Simulation summary

K5PdO2I in P4/mmm by r2SCAN+rVV10 -> volume of the conventional unit cell (Z = 1) 253.9 Å³
BaMgCu2 in R-3m by MACE-MPA-0 (machine-learned potential) -> unit cell volume (hexagonal axes) 304.5 Å³, number of formula units Z 3
MgHfO3 in R-3 by DFT-LDA -> volume of the unit cell (hexagonal axes) 333.2 Å³, number of formula units Z 6
YBi2O4Br in P4/mmm by r2SCAN meta-GGA -> conventional cell volume 139.4 Å³, number of formula units Z 1
LiBi in Pm-3m by r2SCAN meta-GGA -> cell volume 46.52 Å³, number of atoms in the cell 2, volume per atom 23.26 Å³
Tl2FeF5 in Cmc2_1 by GGA-PBE -> conventional cell volume (32 atoms) 656.0 Å³
LuAu2 in I4/mmm by r2SCANh -> conventional cell volume 118.7 Å³, number of formula units Z 2
Li4GeCO6 in C2 by MACE-MPA-0 (machine-learned potential) -> volume of the unit cell (Z = 2) 253.0 Å³
ε-niobium nitride in P6_3/mmc by r2SCAN meta-GGA -> volume of the unit cell 85.68 Å³, number of atoms in the cell 8
WMoO4 in Amm2 by rev-vdW-DF2 -> unit cell volume 139.6 Å³, number of atoms in the cell 12
Ca2Mg2SiGe in Pmc2_1 by MACE-MPA-0 (machine-learned potential) -> volume of the unit cell 277.6 Å³, number of formula units Z 2
W2CoIrSi2 in R-3m by GGA-PBEsol -> unit-cell volume (hexagonal axes) 282.8 Å³, number of atoms in the cell 18
scandium(III) telluride in C2/c by r2SCAN meta-GGA -> cell volume V (Z = 4) 606.0 Å³
Ti2WCr2Mo in C2/m by OFR2 -> cell volume 178.6 Å³, number of formula units Z 2
Mn3Co in Pmmm by SevenNet-0 (machine-learned potential) -> unit-cell volume 42.30 Å³, number of formula units Z 1
AlB7N8 in Cmm2 by GFN1-xTB (tight binding) -> cell volume V 326.8 Å³, number of atoms in the cell 32
VRh2Ir in Cmcm by r2SCAN meta-GGA -> cell volume V 216.5 Å³, number of atoms in the cell 16
SrTe2Br in Cmcm by r2SCAN+rVV10 -> volume of the unit cell (Z = 4) 504.3 Å³
Cs2AuF in Pmmm by r2SCAN+rVV10 -> volume of the unit cell 649.2 Å³, number of atoms in the cell 20, volume per atom 32.46 Å³
TiWP2 in P-3m1 by GGA-PBEsol -> conventional cell volume 57.43 Å³, number of atoms in the cell 4
SnGe2C in P3m1 by DFT-LDA -> volume of the conventional unit cell (4 atoms) 70.87 Å³
MgZr4InC2 in P-6m2 by PET-OMat-S (machine-learned potential) -> unit cell volume 150.3 Å³, number of atoms in the cell 8, volume per atom 18.78 Å³
NiCuAl2 in P4/mmm by HSE06 hybrid DFT -> unit cell volume (4 atoms) 49.70 Å³
SrNi2Si in P6_3/mmc by r2SCAN+rVV10 -> unit cell volume 144.6 Å³, number of formula units Z 2
Na3Al3Te2O12 in Ia-3d by r2SCAN meta-GGA -> volume of the unit cell 1816 Å³, number of atoms in the cell 160
ScAuGe in P6_3mc by GGA-PBEsol -> volume of the conventional unit cell 109.5 Å³, number of atoms in the cell 6
NaMgPt4 in P-6 by GGA-PBEsol -> unit-cell volume (6 atoms) 92.54 Å³
ordered Hf0.5Ti1.5N in P4mm by GGA-PBEsol -> volume of the conventional unit cell (6 atoms) 76.70 Å³
HgAsP in Pna21 by r2SCANh -> volume of the conventional unit cell (Z = 4) 301.6 Å³
IrGeAs in Pmn2_1 by r2SCAN+rVV10 -> cell volume V 101.4 Å³, number of formula units Z 2
Rh2GeTe2 in P-3m1 by r2SCAN+rVV10 -> cell volume 105.9 Å³, number of atoms in the cell 5, volume per atom 21.18 Å³
CsCuCoF6 in P21 by r2SCAN+rVV10 -> unit cell volume (Z = 4) 529.9 Å³